Calculated properties

trigonal SnSi$_{3}$C$_{4}$ (P3m1, trigonal) was studied in GFN1-xTB (tight binding), where its unit cell volume (8 atoms) equals 93.97 Å³.
Within revPBE+D3, cubic Mn$_{3}$Al$_{2}$Si$_{3}$O$_{12}$ (Ia$\bar{3}$d, cubic) (remark: D3 may have made this false) is found to have a unit cell volume of 1573 Å³, a number of atoms in the cell of 160 and a volume per atom of 9.830 Å³.
trigonal HfZr$_{2}$SSe$_{5}$ (P3m1, trigonal) was studied in r2SCAN+D3(BJ), where its unit cell volume equals 224.1 Å³ and its number of formula units Z equals 1.
trigonal HfZr$_{3}$Sn$_{2}$As$_{2}$ (P3m1, trigonal) was studied in SevenNet-0 (machine-learned potential), where its unit cell volume equals 178.9 Å³ and its number of formula units Z equals 1.
RhSn (P63/mmc) was studied in PET-MAD-S 1.6 (machine-learned potential), where its unit cell volume equals 76.03 Å³ and its number of formula units Z equals 2.
tetragonal ZrVRu$_{2}$ (P4/mmm, tetragonal) was studied in HSE, where its unit cell volume equals 60.62 Å³ and its number of atoms in the cell equals 4.
ferroelectric LiNbO3 (R3c) was studied in PET-OMat-S (machine-learned potential), where its unit cell volume (hexagonal axes, Z = 6) equals 331.8 Å³.
rhombohedral RuNi$_{2}$Si$_{4}$ (R$\bar{3}$m, rhombohedral) was studied in MACE-MPA-0 (machine-learned potential), where its unit cell volume (hexagonal axes) equals 284.6 Å³, its number of formula units Z equals 3 and its volume per atom equals 13.55 Å³.
rhombohedral SnPbSTe (R3m, rhombohedral) was studied in r²SCAN, where its unit cell volume (hexagonal axes) equals 357.2 Å³ and its number of formula units Z equals 3.
trigonal Hf$_{2}$ZrSn$_{2}$Se$_{10}$ (P$\bar{3}$m1, trigonal) was studied in rev-vdW-DF2, where its unit cell volume (15 atoms) equals 383.6 Å³.
monoclinic Pt$_{5}$Pd (P2/m, monoclinic) was studied in EAM (force field), where its unit cell volume (6 atoms) equals 89.77 Å³.
Within r²SCAN, cubic PuSi (plutonium monosilicide) (Pm$\bar{3}$m, cubic) is found to have a unit cell volume (2 atoms) of 41.69 Å³.
fcc hafnium was studied in PET-OMAD-S (machine-learned potential), where its unit cell volume equals 86.55 Å³, its number of atoms in the cell equals 4 and its volume per atom equals 21.64 Å³.
K2CuF4 (P21/c) was studied in GGA-PBE, where its unit cell volume (14 atoms) equals 244.6 Å³.
tetragonal Ag$_{2}$CuGeSe$_{4}$ (I$\bar{4}$2m, tetragonal) was studied in r2SCAN+rVV10, where its unit cell volume (Z = 2) equals 376.2 Å³ and its volume per atom equals 23.51 Å³.
Within GGA-PBE, In2WO4 (Fd-3m) is found to have a unit cell volume of 1085 Å³ and a number of atoms in the cell of 56.